Calculated properties

F₈K₃Ta (#186) by HSE06 -> cell volume 383.8 Å³, number of atoms in the cell 24
CoInTi₂ (#2) by r2SCAN -> conventional cell volume (Z = 2) 133.6 Å³
AsCsMg (#129) by PBEsol -> cell volume V 181.0 Å³, number of formula units Z 2, volume per atom 30.17 Å³
Ca₂HfO₆Ti (#146) by r2SCAN -> unit cell volume (hexagonal axes, 30 atoms) 364.5 Å³
Sn2SbBr (P-6m2) by PBEsol -> unit cell volume 123.1 Å³, number of atoms in the cell 4
AlGa₂N₅Y₂ (#166) by r2SCAN+rVV10 -> cell volume (hexagonal axes, Z = 3) 334.9 Å³
K4Mn3O8 (Pn-3m) by r2SCAN+U -> volume of the unit cell 921.0 Å³, number of formula units Z 4
HfN₃Ti₂ (#155) by PBEsol -> conventional cell volume (hexagonal axes, 18 atoms) 185.9 Å³
La₂O₉Ti₃ (#12) by r2SCAN+rVV10 -> cell volume V 695.0 Å³, number of formula units Z 4, volume per atom 12.41 Å³
HgLu₃N (#221) by r2SCAN -> volume of the conventional unit cell (Z = 1) 99.75 Å³
FeTe (#225) by PBEsol (remark: not the ground state; doubtful) -> unit cell volume (Z = 4) 155.7 Å³
InGaPAs (R3m) by GFN1-xTB (tight binding) -> unit cell volume (hexagonal axes) 293.1 Å³, number of formula units Z 3